Calculated properties

| compound | space group | functional | current-weighted carrier mean free path ℓ (300 K) [nm] | current spin polarization (majority spin positive) [%] |
|---|---|---|---|---|
| Co$_4$Ni | I4/m, #87 | GGA-PBEsol | 67 | 94 |
| Cu2Sb-type MnAlGe | P4/nmm | GGA-PBEsol | 10 | 90 |
| FeNi$_3$ | I4/mmm, #139 | GGA-PBEsol | 70 | 95 |
| CoFe$_3$ | P4/mmm, #123 | GGA-PBEsol | 24 | 77 |